First-principles data

Ca$_8$Au$_2$Al (C2/m)
functional: DFT (r2SCAN)
unscreened free-electron (Drude) plasma energy: 2.31 eV
smallest principal Drude plasma energy ħω_p: 2.16 eV
lowest-energy plasmon: 10.24 eV
localized surface plasmon resonance quality factor −ε$_1$/ε$_2$ at 633 nm: 0.85
total solar absorptance of an opaque surface: 34 %
visible light transmittance of a 10 nm film: 43 %

Sc2MgCu (P4/mmm)
functional: DFT (r2SCAN)
unscreened free-electron (Drude) plasma energy: 3.92 eV
smallest principal Drude plasma energy ħω_p: 3.86 eV
lowest-energy plasmon: 12.51 eV
localized surface plasmon resonance quality factor −ε$_1$/ε$_2$ at 633 nm: 0.45
total solar absorptance of an opaque surface: 40 %
visible light transmittance of a 10 nm film: 36 %

La3Pd4Ga4 (Immm)
functional: DFT (r2SCAN)
unscreened free-electron (Drude) plasma energy: 3.64 eV
smallest principal Drude plasma energy ħω_p: 2.49 eV
lowest-energy plasmon: 11.73 eV
localized surface plasmon resonance quality factor −ε$_1$/ε$_2$ at 633 nm: 0.49
total solar absorptance of an opaque surface: 39 %
visible light transmittance of a 10 nm film: 40 %

YAgZn$_{17}$ (R3m)
functional: DFT (r2SCAN)
unscreened free-electron (Drude) plasma energy: 3.94 eV
smallest principal Drude plasma energy ħω_p: 3.70 eV
lowest-energy plasmon: 12.05 eV
localized surface plasmon resonance quality factor −ε$_1$/ε$_2$ at 633 nm: 0.36
total solar absorptance of an opaque surface: 27 %
visible light transmittance of a 10 nm film: 12 %

MgRh$_5$Ga$_4$ (P4/mmm)
functional: DFT (r2SCAN)
unscreened free-electron (Drude) plasma energy: 4.39 eV
smallest principal Drude plasma energy ħω_p: 3.63 eV
lowest-energy plasmon: 19.19 eV
total solar absorptance of an opaque surface: 47 %
visible light transmittance of a 10 nm film: 25 %
hyperbolic spectral bandwidth Δ(ħω): 0.00 eV

LiHg$_2$I (Cmcm)
functional: r2SCAN+rVV10
unscreened free-electron (Drude) plasma energy: 3.34 eV
smallest principal Drude plasma energy ħω_p: 0.10 eV
lowest-energy plasmon: 4.11 eV
interband transition threshold: 0.66 eV
photon-energy span of the clear window above the plasmon: 0.00 eV
localized surface plasmon resonance quality factor −ε$_1$/ε$_2$ at 633 nm: 0.03

Y3Rh9Si2Bi3 (P-62m)
functional: DFT (r2SCAN)
unscreened free-electron (Drude) plasma energy: 3.44 eV
smallest principal Drude plasma energy ħω_p: 1.45 eV
lowest-energy plasmon: 17.76 eV
localized surface plasmon resonance quality factor −ε$_1$/ε$_2$ at 633 nm: 0.03
total solar absorptance of an opaque surface: 43 %
visible light transmittance of a 10 nm film: 24 %

HfCuGa (P6$_3$/mmc)
functional: DFT (r2SCAN)
unscreened free-electron (Drude) plasma energy: 4.97 eV
smallest principal Drude plasma energy ħω_p: 4.80 eV
lowest-energy plasmon: 14.38 eV
localized surface plasmon resonance quality factor −ε$_1$/ε$_2$ at 633 nm: 0.02
total solar absorptance of an opaque surface: 49 %
visible light transmittance of a 10 nm film: 36 %

neodymium tritelluride (Cmcm)
functional: r2SCAN+rVV10
unscreened free-electron (Drude) plasma energy: 5.83 eV
smallest principal Drude plasma energy ħω_p: 0.63 eV
lowest-energy plasmon: 16.18 eV
localized surface plasmon resonance quality factor −ε$_1$/ε$_2$ at 633 nm: 0.82
total solar absorptance of an opaque surface: 43 %

La$_2$Ir$_2$In$_3$ (C2/m)
functional: DFT (r2SCAN)
unscreened free-electron (Drude) plasma energy: 3.67 eV
smallest principal Drude plasma energy ħω_p: 2.78 eV
lowest-energy plasmon: 12.53 eV
total solar absorptance of an opaque surface: 45 %
visible light transmittance of a 10 nm film: 24 %
hyperbolic spectral bandwidth Δ(ħω): 0.00 eV

MgCu4Zn (F-43m)
functional: DFT (r2SCAN)
unscreened free-electron (Drude) plasma energy: 7.29 eV
lowest-energy plasmon: 11.30 eV
localized surface plasmon resonance quality factor −ε$_1$/ε$_2$ at 633 nm: 2.2
total solar absorptance of an opaque surface: 18 %
visible light transmittance of a 10 nm film: 39 %
average imaginary part of the interband relative permittivity (800–2500 nm): 35

NiPd$_4$Pt$_2$ (Cmmm)
functional: DFT (r2SCAN)
unscreened free-electron (Drude) plasma energy: 6.03 eV
smallest principal Drude plasma energy ħω_p: 4.45 eV
localized surface plasmon resonance quality factor −ε$_1$/ε$_2$ at 633 nm: 1.0
total solar absorptance of an opaque surface: 23 %
visible light transmittance of a 10 nm film: 21 %
hyperbolic spectral bandwidth Δ(ħω): 0.00 eV

Y$_2$RuZn (P4/mmm)
functional: DFT (r2SCAN)
unscreened free-electron (Drude) plasma energy: 5.22 eV
lowest-energy plasmon: 13.03 eV
total solar absorptance of an opaque surface: 44 %
visible light transmittance of a 10 nm film: 29 %
hyperbolic spectral bandwidth Δ(ħω): 0.00 eV
average imaginary part of the interband relative permittivity (800–2500 nm): 17

copper germanide (I4/mmm)
functional: DFT (r2SCAN)
unscreened free-electron (Drude) plasma energy: 7.27 eV
smallest principal Drude plasma energy ħω_p: 6.64 eV
lowest-energy plasmon: 17.28 eV
localized surface plasmon resonance quality factor −ε$_1$/ε$_2$ at 633 nm: 1.3
total solar absorptance of an opaque surface: 25 %
visible light transmittance of a 10 nm film: 35 %

Ni2Rh2GeSi (Pmc21)
functional: DFT (r2SCAN)
unscreened free-electron (Drude) plasma energy: 2.60 eV
smallest principal Drude plasma energy ħω_p: 2.33 eV
lowest-energy plasmon: 21.58 eV
total solar absorptance of an opaque surface: 47 %
visible light transmittance of a 10 nm film: 26 %
hyperbolic spectral bandwidth Δ(ħω): 0.00 eV

La$_3$Pt$_4$Ga$_2$ (C2/m)
functional: DFT (r2SCAN)
unscreened free-electron (Drude) plasma energy: 3.47 eV
smallest principal Drude plasma energy ħω_p: 2.61 eV
lowest-energy plasmon: 12.29 eV
localized surface plasmon resonance quality factor −ε$_1$/ε$_2$ at 633 nm: 0.25
total solar absorptance of an opaque surface: 43 %
visible light transmittance of a 10 nm film: 34 %